First-principles data

ordered Hf0.5Zr0.5O2 (No. 7), substitutional Si impurity at the Hf site paired with a substitutional F impurity at the O site (Si_Hf–F_O), alloy in an ordered configuration / HSE06 (remark: some electrons of F_O–Si_Hf(-5) may be the host's own; F_O–Si_Hf(-5) may not be converged; some electrons of Si_Hf(-2) may be the host's own) / binding energy (positive if they attract) (Fermi level at the conduction band's bottom): 0.91 eV
monoclinic zirconium oxide, substitutional F impurity at the O site paired with a substitutional Cl impurity at the O site (F_O–Cl_O) / HSE06 / binding energy (positive if they attract) (Fermi level at mid-gap): 0.03 eV / binding energy (positive if they attract) (Fermi level at the conduction band's bottom): 0.37 eV / binding energy (positive if they attract) (between neutral defects): 0.37 eV